First-principles data

Task: estimate the DFT-r2SCAN result for MgGa4Al3 in P4/mmm.
Answer: transport spin polarization (negative if minority spins dominate) 0.00 %, minimum plasma energy ħω_p over all directions 9.91 eV, plasma frequency maximized over polarization directions 10.91 eV, ρλ product 6.5 10⁻¹⁶ Ω m², ρ_0λ along the optimal transport axis 6.2 10⁻¹⁶ Ω m² and product of bulk resistivity and mean free path along the least favourable axis 7.3 10⁻¹⁶ Ω m²

Task: estimate the DFT-r2SCAN result for Mg3Ta2Al18 in Fd-3m.
Answer: transport spin polarization (negative if minority spins dominate) 0.00 %, minimum plasma energy ħω_p over all directions 2.38 eV, plasma frequency maximized over polarization directions 2.38 eV, ρλ product 33.1 10⁻¹⁶ Ω m², ρ_0λ along the optimal transport axis 33.1 10⁻¹⁶ Ω m² and product of bulk resistivity and mean free path along the least favourable axis 33.1 10⁻¹⁶ Ω m²

Q: What does DFT-r2SCAN give for CaPtCd2 in Pnma?
A: The transport spin polarization (negative if minority spins dominate) is 0.00 %, the minimum plasma energy ħω_p over all directions is 3.57 eV, the plasma frequency maximized over polarization directions is 4.39 eV, the ρλ product is 18.4 10⁻¹⁶ Ω m², the ρ_0λ along the optimal transport axis is 15.0 10⁻¹⁶ Ω m² and the product of bulk resistivity and mean free path along the least favourable axis is 20.8 10⁻¹⁶ Ω m².

Q: What does DFT-r2SCAN give for MoReIr2 in Cmcm?
A: The transport spin polarization (negative if minority spins dominate) is 0.00 %, the minimum plasma energy ħω_p over all directions is 5.10 eV, the plasma frequency maximized over polarization directions is 6.69 eV, the ρλ product is 10.3 10⁻¹⁶ Ω m², the ρ_0λ along the optimal transport axis is 7.7 10⁻¹⁶ Ω m² and the product of bulk resistivity and mean free path along the least favourable axis is 13.4 10⁻¹⁶ Ω m².